When PtRuNiNb (space group Pmmm, No. 47) is calculated with r²SCAN, the states at the Fermi level is 0.38 per eV per atom. We ran r²SCAN on Zn2Ni9Mn (space group P4/mmm, No. 123) and found that its states at the Fermi level is 0.69 per eV per atom. We ran r²SCAN on Zn2MgLa8 (space group C2/m, No. 12) and found that its states at the Fermi level is 0.97 per eV per atom. When GaNiFeV (space group I-4m2, No. 119) is calculated with r²SCAN, the states at the Fermi level is 0.64 per eV per atom. When Fe14CrGe (space group Cmmm, No. 65) is calculated with r²SCAN, the states at the Fermi level is 0.62 per eV per atom. We ran r²SCAN+U on CoCaO3 (space group C2/c, No. 15) and found that its states at the Fermi level is 0.12 per eV per atom. When Sn8IrCa2 (space group P4/mmm, No. 123) is calculated with r²SCAN, the states at the Fermi level is 0.25 per eV per atom. We ran r²SCAN+rVV10 on terbium antimonide (TbSb) (space group Fm-3m, No. 225) and found that its states at the Fermi level is 0.12 per eV per atom. We ran r²SCAN on IrMnTi4 (space group P4/mmm, No. 123) and found that its states at the Fermi level is 0.96 per eV per atom. We ran r²SCAN+rVV10 on Cr2AuTe4 (space group Fd-3m, No. 227) and found that its states at the Fermi level is 0.34 per eV per atom. When Fe3Cr2Ge2 (space group R3m, No. 160) is calculated with r²SCAN, the states at the Fermi level is 0.32 per eV per atom. We ran r²SCAN on In2Mg4La (space group P42/mnm, No. 136) and found that its states at the Fermi level is 0.56 per eV per atom. We ran r²SCAN on Ga9Co3Sm2 (space group Cmcm, No. 63) and found that its states at the Fermi level is 0.38 per eV per atom. We ran r²SCAN on Bi2SnPd9 (space group P4/mmm, No. 123) and found that its states at the Fermi level is 0.56 per eV per atom. We ran r²SCAN+U on MnMg14CuO16 (space group Pmmm, No. 47) and found that its states at the Fermi level is 0.074 per eV per atom. We ran r²SCAN on Ca2RhSn6 (space group Amm2) and found that its states at the Fermi level is 0.51 per eV per atom. We ran r²SCAN on Al3Y5 (space group P63/mcm, No. 193) and found that its states at the Fermi level is 1.20 per eV per atom. We ran r²SCAN on Ga3InAu2 (space group P-1, No. 2) and found that its states at the Fermi level is 0.32 per eV per atom. When Y6AsN2S2 (space group C2/m) is calculated with r²SCAN, the states at the Fermi level is 0.38 per eV per atom. When TaPd8 (space group I4/mmm) is calculated with r²SCAN, the states at the Fermi level is 0.62 per eV per atom. We ran r²SCAN+rVV10 on Ba4SbTe2 (space group I41/amd) and found that its states at the Fermi level is 0.25 per eV per atom. When CaPd3O4 (space group Pm-3n) is calculated with r²SCAN, the states at the Fermi level is 0.13 per eV per atom. When Ag3Zr4 (space group I4/mmm, No. 139) is calculated with r²SCAN, the states at the Fermi level is 0.49 per eV per atom. When RuFeV2Sb2 (space group Pm, No. 6) is calculated with r²SCAN, the states at the Fermi level is 0.071 per eV per atom. When In3Pd3Mg2 (space group P63/mcm, No. 193) is calculated with r²SCAN, the states at the Fermi level is 0.22 per eV per atom. We ran r²SCAN on IrNbCa (space group P4/nmm, No. 129) and found that its states at the Fermi level is 0.70 per eV per atom. When Hg4Ni (space group Im-3m, No. 229) is calculated with r²SCAN, the states at the Fermi level is 0.25 per eV per atom. When AuYSi (space group P-6m2, No. 187) is calculated with r²SCAN, the states at the Fermi level is 0.49 per eV per atom. We ran r²SCAN+rVV10 on Ca2As (space group Fm-3m) and found that its states at the Fermi level is 0.39 per eV per atom. We ran r²SCAN on Pu2C3-type thorium sesquicarbide and found that its states at the Fermi level is 0.37 per eV per atom. When Al7Au (space group Fm-3m, No. 225) is calculated with r²SCAN, the states at the Fermi level is 0.28 per eV per atom. When ruthenium tetraboride (RuB4) (space group Pmmn, No. 59) is calculated with r²SCAN, the states at the Fermi level is 0.053 per eV per atom.